Simulation summary

Task: estimate the r²SCAN+rVV10 result for a nanosheet of SnGeS₃ (space group #14) (1 monolayer).
Answer: energy of cleavage 0.30 J m-2

Q: What does MACE-MPA-0+D3(BJ) (machine-learned potential) give for a nanosheet of NbTeSeI₂ (space group #12) (2L)?
A: The energy of cleavage is 0.44 J m-2.